DFT results

Compound & Space group & Case & Method & Entropy at 298.15 K [J/(mol K)] & measured \\
\hline
rhombohedral Al$_2$PN & R3m, rhombohedral & - & PBEsol & 68.44 & - \\
anti-CdCl2-type dicesium oxide (Cs2O) & - & under 3 GPa pressure & PET-OMAD-S (machine-learned potential) & 126.18 & Cs2O (R-3m) at ambient pressure: standard entropy = 146.86 J/(mol K) (298 K) \\
D022 titanium trialuminide (TiAl3) & I4/mmm, tetragonal & under 6 GPa pressure & PBEsol & 83.20 & TiAl3 (γ, I4/mmm) at ambient pressure: standard entropy = 94.6 J/(mol K) (298 K) \\
AlBAs2 & R3m & - & PBEsol & 90.40 & - \\